r2SCAN meta-GGA run on LiMn3O4 in Immm finished: total magnetic moment = 0.00 μB per formula unit
HSE06 hybrid DFT run on AlBa2LuO5 in No. 194 finished: total magnetic moment = 0.00 μB per formula unit